1. Y3SiS2 [Immm], (103) surface, ending in Y3SiS2 over Y3SiS2: r²SCAN outer atoms move out from slab middle (Y) -0.14 Å, outer atoms move out from slab middle (S) 0.01 Å, outer atoms move out from slab middle (Si) 0.17 Å
2. (001) monoclinic NbMn$_{2}$P$_{12}$ surface [C2/c], P-terminated, with Mn beneath: r²SCAN outer atoms move out from slab middle (P) 0.10 Å
3. (001) orthorhombic KNd$_{2}$CuS$_{4}$ surface [Cmcm], terminated by half a plane of KCuS, with S beneath: r²SCAN outer atoms move out from slab middle (Cu) -0.26 Å, outer atoms move out from slab middle (S) 0.07 Å, outer atoms move out from slab middle (K) -0.38 Å
4. (100) tetragonal ZrCuGe$_{2}$ surface [P4/nmm], ZrCuGe$_{2}$-terminated, with ZrCuGe$_{2}$ beneath: r²SCAN outer atoms move out from slab middle (Zr) -0.14 Å, outer atoms move out from slab middle (Cu) -0.12 Å, outer atoms move out from slab middle (Ge) 0.04 Å
5. (10$\bar{1}$1) trigonal SrBi$_{2}$O$_{6}$ surface [P$\bar{3}$1m], O-terminated, with O and Bi beneath: r²SCAN outer atoms move out from slab middle (O) -0.07 Å
6. Ag2SnTe3 [Imm2], (010) surface, ending in AgTe over SnTe: r²SCAN+rVV10 outer atoms move out from slab middle (Ag) -0.63 Å, outer atoms move out from slab middle (Te) 0.12 Å
7. (103) tetragonal CuInGa$_{4}$Se$_{8}$ surface [P$\bar{4}$2m], Se-terminated, with Se and Ga beneath: r²SCAN+rVV10 outer atoms move out from slab middle (Se) 0.08 Å
8. (10$\bar{1}$1) rhombohedral CoNi$_{3}$ surface [R$\bar{3}$m], terminated by half a plane of Ni, with Ni and Co beneath: r²SCAN outer atoms move out from slab middle (Ni) -0.12 Å
9. (01$\bar{1}$2) trigonal LaYNi$_{2}$P$_{2}$ surface [P$\bar{3}$m1], Ni-terminated, with P beneath: r²SCAN outer atoms move out from slab middle (Ni) -0.33 Å
10. (210) orthorhombic CaAgSb surface [Pnma], Sb-terminated, with Ca beneath: r²SCAN outer atoms move out from slab middle (Sb) 0.13 Å
11. CeErS3 [P21/m], (100) surface, ending in S over Er (out of ErS), S (out of ErS) and CeS: r²SCAN outer atoms move out from slab middle (S) -0.28 Å
12. (100) anti-Th3P4-type Y$_{4}$Sb$_{3}$ surface, terminated by half a plane of Sb, with 2 Y beneath: r²SCAN+rVV10 outer atoms move out from slab middle (Sb) -0.04 Å
13. (001) orthorhombic Sc$_{5}$Sb$_{4}$Te surface [Immm], terminated by half a plane of ScTe, with Sb beneath: r²SCAN+rVV10 outer atoms move out from slab middle (Sc) -0.41 Å, outer atoms move out from slab middle (Te) 0.09 Å
14. (001) monoclinic C$_{12}$H$_{6}$Br$_{2}$Cu$_{2}$FeN$_{8}$ surface [C2/c], H-terminated, with H beneath: r²SCAN+rVV10 outer atoms move out from slab middle (H) -0.06 Å
15. (01$\bar{1}$2) rhombohedral BaGa$_{2}$O(BO$_{3}$)$_{2}$ surface [R32], terminated by O (out of OB), with B (out of OB) and O beneath: r²SCAN outer atoms move out from slab middle (O) 0.09 Å
16. (112) triclinic AgPtF$_{6}$ surface [P$\bar{1}$], F-terminated, with F and 4 F beneath: r²SCAN outer atoms move out from slab middle (F) 0.04 Å
17. (01$\bar{1}$) triclinic KC$_{6}$O$_{3}$NH$_{2}$Cl$_{2}$ surface [P$\bar{1}$], terminated by half a plane of Cl, with H beneath: r²SCAN+rVV10 outer atoms move out from slab middle (Cl) 0.05 Å
18. (110) tetragonal GaRuSbO$_{6}$ surface [P4$_{2}$nm], terminated by O (out of 3 O), with 2 O (out of 3 O) and Ga$_{2}$Ru$_{2}$Sb$_{2}$O$_{6}$ beneath: r²SCAN outer atoms move out from slab middle (O) -0.08 Å
19. (103) ThCr2Si2-type LaCo$_{2}$P$_{2}$ surface, Co-terminated, with P beneath: r²SCAN outer atoms move out from slab middle (Co) -0.29 Å
20. (101) tetragonal CuRu$_{2}$O$_{6}$ surface [P4$_{2}$/mnm], O-terminated, with RuO beneath: r²SCAN outer atoms move out from slab middle (O) 1.16 Å
21. rock-salt InSe [Fm-3m], (110) surface, ending in half a plane of InSe over InSe: r²SCAN outer atoms move out from slab middle (In) -0.24 Å, outer atoms move out from slab middle (Se) -0.03 Å
22. Ca6Se5S [C2/m], (131) surface, ending in Ca6Se5S over Ca6Se5S: r²SCAN+rVV10 outer atoms move out from slab middle (Ca) -0.08 Å, outer atoms move out from slab middle (Se) 0.07 Å, outer atoms move out from slab middle (S) -0.05 Å
23. (110) cubic Mn$_{3}$GeC surface [Pm$\bar{3}$m], terminated by half a plane of Mn, with MnGeC beneath: r²SCAN outer atoms move out from slab middle (Mn) -0.35 Å
24. (10$\bar{1}$0) trigonal BaCa$_{2}$P$_{2}$ surface [P$\bar{3}$m1], terminated by half a plane of Ba, with CaP beneath: r²SCAN+rVV10 outer atoms move out from slab middle (Ba) -0.31 Å